[r²SCAN+rVV10] Zr2MoSi2 (C2/m): mean density of states in a window of roughly ±0.2 eV centred on EF = 0.475 states/eV per atom
[HSE06] BaOsCl6 (R-3m): calculated minimum direct band gap = 1.70 eV
[r2SCAN] tetragonal ordered PdIn0.75Al0.25 (P4/mmm, No. 123), Cd substitutional on In (next to 1 Al, 5 In and 8 Pd), substitution level 1/12: substitution energy = 0.05 eV
[r²SCAN+rVV10] tetragonal GeHg2Se4(100) (I-4, No. 82): surface energy = 0.56 J m⁻²